| formula | functional | remark | Seebeck coefficient S at 300 K [uV/K] |
|---|---|---|---|
| Ni$_{60}$Hf$_{31}$Ta$_{9}$ amorphous alloy (at.%) | DFT-r2SCAN | a learned potential made the glass; some cells are partly ordered; not converged | 0.1 |
| amorphous W80Ni20 | DFT-r2SCAN | a learned potential made the glass; some cells are partly ordered; not converged | 1.4 |